DFT results

Crystal; System; Theory; Remark; Result
tellurium substituted for nitrogen at the interface of AlN grown on GaN(0001); 2.85×10¹⁴/cm²; r²SCAN; -; "E_rel (N site, GaN interior, main interface site = 0) -0.02 eV; substitutional impurity energy on the nitrogen site in the sixth atomic plane of GaN, referenced to the principal interface site -0.01 eV; relative energy for N-site substitution in the fourth GaN atomic layer (main interface site = 0) 0.00 eV; energy difference ΔE (N site in the 2nd GaN atomic plane minus main interfacial site) 0.10 eV; E_rel (N site, AlN interior, main interface site = 0) 1.33 eV"
Sn in place of Si at the interface of C54-TiSi2(010) on Si(001); 1.35×10¹⁴ per cm²; HSE06; "the contact is strongly strained; an idealized interface; the same calculation in r2SCAN failed its lab check"; "energy of the substitutional solute deep inside the Si region, relative to the primary interface site 0.49 eV; energy difference ΔE (substitutional site in the 3rd Si atomic plane minus main interfacial site) 0.27 eV; energy difference ΔE (substitutional site in the 2nd Si atomic plane minus main interfacial site) 0.00 eV; energy on the substitutional site in the first atomic layer of Si relative to the main interface site 0.08 eV; energy difference between X_Si in bulk TiSi2 (C54) and the impurity at the main interface site (bulk minus interface) 0.89 eV"
N in place of O at the interface of Au(001) on β-Ga2O3(100); 2.83×10¹⁴ per cm²; HSE06; "an idealized interface; the same calculation in r2SCAN failed its lab check on Si and Ge"; "relative energy of a dopant substituting for O in bulk beta-Ga2O3 (main interface site = 0) 1.49 eV; substitutional site energy on the O sublattice in the fifth atomic layer of β-Ga2O3, with the main interface site as zero 1.31 eV; relative energy of the impurity substituting for O in the first β-Ga2O3 atomic layer, referenced to the main interface site 0.00 eV"